## Ba<sub>2</sub>Au<sub>3</sub>Ga intermetallic (space group Fmmm)
DFT (r2SCAN) results
mean net atomic charge of Ba from Bader analysis: 1.33 e
mean net atomic charge of Au from Bader analysis: -0.89 e
mean net atomic charge of Ga from Bader analysis: 0.01 e

## Ti3NbMn (space group C2/m)
DFT (r2SCAN) results
mean net atomic charge of Ti from Bader analysis: 0.83 e
mean net atomic charge of Nb from Bader analysis: -0.82 e
mean net atomic charge of Mn from Bader analysis: -1.66 e

## DyAgPb intermetallic (space group P6<sub>3</sub>mc)
DFT (r2SCAN) results
mean net atomic charge of Dy from Bader analysis: 1.55 e
mean net atomic charge of Ag from Bader analysis: -0.68 e
mean net atomic charge of Pb from Bader analysis: -0.87 e

## ScTeCl (space group Pmmn)
r2SCAN+rVV10 results
mean net atomic charge of Sc from Bader analysis: 1.80 e
mean net atomic charge of Te from Bader analysis: -1.07 e
mean net atomic charge of Cl from Bader analysis: -0.72 e

## Fe<sub>2</sub>Ni<sub>2</sub>Cu intermetallic (space group C2/m)
DFT (r2SCAN) results
mean net atomic charge of Fe from Bader analysis: 0.34 e
mean net atomic charge of Ni from Bader analysis: -0.26 e
mean net atomic charge of Cu from Bader analysis: -0.16 e

## scandium platinum boride (Sc<sub>2</sub>Pt<sub>6</sub>B) (space group R-3m)
DFT (r2SCAN) results
mean net atomic charge of Sc from Bader analysis: 1.77 e
mean net atomic charge of Pt from Bader analysis: -0.66 e
mean net atomic charge of B from Bader analysis: 0.45 e

## Na3Y2MnS6 (space group C2/m)
DFT (r2SCAN) results
mean net atomic charge of Na from Bader analysis: 0.86 e
mean net atomic charge of Y from Bader analysis: 2.03 e
mean net atomic charge of Mn from Bader analysis: 1.38 e
mean net atomic charge of S from Bader analysis: -1.34 e

## LaNiRhGa<sub>2</sub> intermetallic (space group P4/nmm)
DFT (r2SCAN) results
mean net atomic charge of La from Bader analysis: 1.57 e
mean net atomic charge of Ni from Bader analysis: -0.53 e
mean net atomic charge of Rh from Bader analysis: -1.17 e
mean net atomic charge of Ga from Bader analysis: 0.06 e

## Rb6LuS4 (space group P63mc)
r2SCAN+rVV10 results
mean net atomic charge of Rb from Bader analysis: 0.72 e
mean net atomic charge of Lu from Bader analysis: 1.82 e
mean net atomic charge of S from Bader analysis: -1.48 e

## Ag3Sb4Te8 (space group C2/m)
r2SCAN+rVV10 results
mean net atomic charge of Ag from Bader analysis: 0.21 e
mean net atomic charge of Sb from Bader analysis: 0.55 e
mean net atomic charge of Te from Bader analysis: -0.35 e

## Ba<sub>3</sub>Ag<sub>3</sub>In intermetallic (space group Cmcm)
DFT (r2SCAN) results
mean net atomic charge of Ba from Bader analysis: 1.11 e
mean net atomic charge of Ag from Bader analysis: -0.86 e
mean net atomic charge of In from Bader analysis: -0.74 e

## TaRh<sub>4</sub>Pt<sub>2</sub> intermetallic (space group P1)
DFT (r2SCAN) results
mean net atomic charge of Ta from Bader analysis: 1.71 e
mean net atomic charge of Rh from Bader analysis: -0.15 e
mean net atomic charge of Pt from Bader analysis: -0.56 e